Calculated properties

crystal & space group & functional & result \\
\hline
CdPd$_4$Sc$_3$ & R-3m & DFT-r2SCAN & ε$_2$^inter(0.5 eV) 92; ε$_2$^inter(0.75 eV) 34; ε$_2$^inter(1 eV) 18; ε$_2$^inter(1.25 eV) 9.9; ε$_2$^inter(1.5 eV) 7.1; ε$_2$^inter(2 eV) 5.8 \\
Ca$_2$NiSi$_3$ & Fmmm & DFT-r2SCAN & ε$_2$^inter(3 eV) 11; ε$_2$^inter(5 eV) 8.2 \\
Au$_2$GaGeLi$_2$ & P-6m2 & DFT-r2SCAN & ε$_2$^inter(3 eV) 10; ε$_2$^inter(5 eV) 4.0 \\
Ca3RuC4 & C2/m & DFT-r2SCAN & ε$_2$^inter(0.5 eV) 0.11; ε$_2$^inter(0.75 eV) 5.9; ε$_2$^inter(1 eV) 18; ε$_2$^inter(1.25 eV) 13; ε$_2$^inter(1.5 eV) 15; ε$_2$^inter(2 eV) 10 \\